Formula; Space group; Case; Functional; Remark; Result
La2ZrPt4Ge3; P-4m2; -; DFT (r2SCAN); -; "ħω_p (intraband, unscreened) 2.99 eV; smallest principal value of unscreened ħω_p 2.34 eV; lowest bulk plasmon energy 14.28 eV; absorptance averaged over the solar spectrum in the opaque limit 49 %; T_lum (film thickness 10 nm) 33 %; hyperbolic window width 0.00 eV"
NbCrB2; Amm2; -; DFT (r2SCAN); -; electronic density of states at the Fermi level N(E_F) 0.51 per eV per atom
B3N3H3F3; R-3c; -; r2SCAN+rVV10; -; "zz component of the F electric-field-gradient tensor in its principal axis system 14.0 ×10²¹ V/m²; electric field gradient asymmetry η at the fluorine nucleus 0.47"
Mn (manganese); P6_3/mmc; Mn_i^{×}, 36-atom simulation cell, with respect to the elemental phases; N12; doubtful: it includes the strain energy of another functional's geometry; ΔE_f 3.23 eV
MgRhSn3; C2/m; -; DFT (r2SCAN); -; "real part of the dielectric function at 633 nm -0.75; imaginary permittivity ε″ at 633 nm 26"
Ni3BeSi4; R-3m; (10-14) surface, no spin; DFT (r2SCAN); -; E_vac − E_F 4.87 eV
BiOSe; I4/mmm; -; r2SCAN shifted to the HSE06 gap; -; "theoretical blueshift of the absorption onset from the bandgap 0.24 eV; threshold energy for direct absorption of 10 per micrometer 1.50 eV; α_direct at λ = 589 nm 17 per μm; theoretical maximum power conversion efficiency of a 0.5 μm thick solar cell from direct absorption 24.9 %"
SmVSb3; Pbcm; u: 4.9, double counting: fixed, bands: r2scan, kelvin: 600; r2SCAN+DMFT at 600 K with U = 4.9 eV and a fixed double counting; 4f levels left out; relative DMFT spectral weight of the magnetic ions at the poorer gap edge (taken as 0 for no gap or a gap set by a wide band) 0.00 %
TiTaSe4; C2/m; -; r2SCAN+rVV10; -; "zz component of the Ti electric-field-gradient tensor in its principal axis system -3.14 ×10²¹ V/m²; electric field gradient asymmetry η at the titanium nucleus 0.20; size of the Ti NMR quadrupolar coupling C_Q 18.8 MHz; highest-frequency Ti NQR line 4.00 MHz; zz component of the Ta electric-field-gradient tensor in its principal axis system -15.4 ×10²¹ V/m²; electric field gradient asymmetry η at the tantalum nucleus 0.26"
TaSi2 (tantalum disilicide); Fddd; shear strain of +6.75% between the [100] and [001] directions; SevenNet-0 (machine-learned potential); -; lowest ω_opt(Γ) (< 0 if imaginary) 91.98 cm^-1
LaRuP; P4/nmm; -; DFT (PBEsol); -; ΔH_f -1.05 eV per atom
Tl2GdP2S7; C2/m; -; r2SCAN+rVV10; -; "VB effective density of states at room temperature 6e+19 cm^-3; E(VB) − E(VB−1) in the spin channel of the valence-band maximum 0.01 eV; energy distance to the opposite-spin VBM 0.05 eV"